First-principles data

the manganese scandium thorium oxide MnScThO₅ in Pbam, #55 was studied in r2SCAN+U, where its unit-cell volume equals 401.9 Å³ and its number of formula units Z equals 4.